## gamma titanium monoaluminide
PET-OMat-S (machine-learned potential) results
unit-cell volume (Z = 1): 32.46 Å³